At the GGA-PBEsol level, RhNaRb$_2$F$_6$ (space group Fm$\bar{3}$m, #225) shows a conduction-band effective mass of 1.84 m_e.